Computed values

formula; symmetry; theory; remark; total spin moment [μB per formula unit]
Pd6HfPr; P4/mmm, no. 123; r²SCAN; 4f moments left out; 0.00
Ir2Si; P-3m1, no. 164; r2SCAN+rVV10; -; 0.00
PtNiCo2; I4/mmm, no. 139; AM05; another spin order may be lower; 4.48
IrCo19Y4; P-6m2, no. 187; r²SCAN; -; 31.51
NiZnO2; R-3m, no. 166; r2SCAN+U; -; 0.00
BaCl2; P63/mmc; r2SCAN+rVV10; -; 0.00
BiBaTe2F; P2_1/m, no. 11; vdW-DF3-opt2; -; 0.00
MoSrO3; P4/mmm, no. 123; r2SCAN+U; -; 0.00
Y2Fe2O5; P42/m; GGA-PBEsol; another spin order may be lower; 4.00
double perovskite TiMnLa2O6; -; r2SCAN+U; -; 0.00
VTiCoS4; Cm, no. 8; r²SCAN; -; 0.00
V2SrO4; Cmcm, no. 63; GGA-PBEsol; another spin order may be lower; 3.70